{"compound": "Pu2C3-type yttrium sesquicarbide", "method": "r2SCAN meta-GGA", "density [g/cm³]": 5.07, "energy above competing phases [meV/atom]": 70, "cohesive energy [eV/atom]": 6.61, "states at Fermi level [per eV per atom]": 0.24, "observed": "density 5.09 g/cm³ (Pu2C3 type, X-ray density; prepared at 70 kbar, 1300 C, X-ray diffraction)"}
{"compound": "amorphous SiO2-Al2O3 (molar ratio 94.2:5.8)", "method": "r2SCAN+rVV10", "remark": "a learned potential made the glass", "density [g/cm³]": 2.277, "Young's modulus [GPa]": 71.179, "mean coordination of the cations": 4.005, "mean bond length [Å]": 1.634, "formation energy [eV/atom]": -2.984}